DFT results

- ZrCaSi2O7 [C2]: r2SCAN with HSE06 band edges p type limit above valence band 1.79 eV, n type limit below conduction band 1.03 eV
- MgZn2Se3 [Cc]: r2SCAN with HSE06 band edges p type limit above valence band -0.15 eV, n type limit below conduction band -0.12 eV
- AlY3O6 [Cmc21]: r2SCAN with HSE06 band edges (remark: only lower bounds) p type limit above valence band 0.90 eV, n type limit below conduction band 0.52 eV
- ZrOTe [P4/nmm]: r2SCAN+rVV10 with HSE06 band edges (remark: only lower bounds) p type limit above valence band -0.35 eV, n type limit below conduction band -0.36 eV
- Mg2ZnP2 [P3m1]: r2SCAN with HSE06 band edges p type limit above valence band -0.12 eV, n type limit below conduction band 0.40 eV
- Cu4SiP8 [I41/a]: r2SCAN with HSE06 band edges p type limit above valence band 0.19 eV, n type limit below conduction band 0.43 eV
- HgMg3Se4 [P-43m]: r2SCAN+rVV10 with HSE06 band edges p type limit above valence band 0.34 eV, n type limit below conduction band -0.17 eV